Q: What does r2SCAN+D3(BJ) give for TaMo2SeS5 [Cm]?
A: The cell volume V is 335.9 Å³, the number of atoms in the cell is 18 and the volume per atom is 18.66 Å³.

Task: estimate the DFT-PBEsol result for Pt4Ni3PdAu4Al4 [I4mm].
Answer: volume of the unit cell (Z = 2) 453.0 Å³

Task: estimate the DFT-PBEsol result for Ba3SiSe5 [I4/mcm].
Answer: unit cell volume 1045 Å³ and number of atoms in the cell 36

Task: estimate the DFT (r2SCAN) result for Ti3Be2C2N2 [R-3m].
Answer: volume of the unit cell (hexagonal axes) 235.2 Å³, number of formula units Z 3 and volume per atom 8.710 Å³

Task: estimate the DFT (r2SCAN) result for Pt2CdZnGa2 [P4/nmm].
Answer: unit cell volume 220.1 Å³, number of atoms in the cell 12 and volume per atom 18.34 Å³

Task: estimate the mBEEF result for Cd2MgS2Te [Imm2].
Answer: cell volume 333.9 Å³ and number of atoms in the cell 12

Task: estimate the DFT (r2SCAN) result for Ca3RhSn3 [C2/m].
Answer: cell volume V (28 atoms) 749.6 Å³ and volume per atom 26.77 Å³

Task: estimate the SevenNet-l3i5+D3(BJ) (machine-learned potential) result for SnSiO4 [C2].
Answer: cell volume V 416.5 Å³ and number of atoms in the cell 24